[PBEsol] strontium aluminum silicide SrAlSi (P-6m2, hexagonal): basal-plane ρ_e-ph at room temperature = 38.95 μΩ-cm, ρ_ph(300 K) along c = 105.0 μΩ-cm, electron-phonon coupling constant λ = 0.790, electronic mean free path at room temperature = 4.070 nm
[r2SCAN] hafnium tantalum nitride HfTaN2 (P-6m2, hexagonal): basal-plane ρ_e-ph at room temperature = 41.57 μΩ-cm, ρ_ph(300 K) along c = 18.09 μΩ-cm, electron-phonon coupling constant λ = 0.553, electronic mean free path at room temperature = 5.258 nm